Calculated properties

We ran r2SCAN+rVV10 on Y8PTe3Se3 [R-3m] and found that its field gradient Vzz (P) is -0.28 ×10²¹ V/m², its field gradient's asymmetry (P) is 0.00, its field gradient Vzz (Te) is 3.92 ×10²¹ V/m², its field gradient's asymmetry (Te) is 0.71, its field gradient Vzz (Se) is 0.67 ×10²¹ V/m² and its field gradient's asymmetry (Se) is 0.75. When Nb3TeI4Cl3 [P3m1] is calculated with r2SCAN+rVV10, the field gradient Vzz (Nb) is -8.20 ×10²¹ V/m², the field gradient's asymmetry (Nb) is 0.09, the quadrupole coupling size (Nb) is 63.5 MHz, the highest NQR line (Nb) is 10.6 MHz, the field gradient Vzz (Te) is -5.83 ×10²¹ V/m² and the field gradient's asymmetry (Te) is 0.00.